Calculated properties

In the lab, unstrained PbS (Fm-3m) shows a band gap of 0.41 eV (bulk). According to GW (G₀W₀@PBE), galena (lead(II) sulfide) ((111) in-plane biaxial strain of +1.5%) has a calculated band gap of 0.6 eV.